- GaAl7N8 (Cm), electrons: HSE06 with spin–orbit coupling maximum S²σ/τ at room temperature 2.2 ×10¹⁰ W/(m K² s), maximum S²σ/τ at 600 K 6.2 ×10¹⁰ W/(m K² s), maximum S²σ/τ at 900 K 11 ×10¹⁰ W/(m K² s)
- orthorhombic Ni₅Pt₆P (Immm): r²SCAN magnitude of the Pt spin magnetic moment with spin-orbit coupling 0.21 μ_B, total ms (with SOC) 5.50 μB per formula unit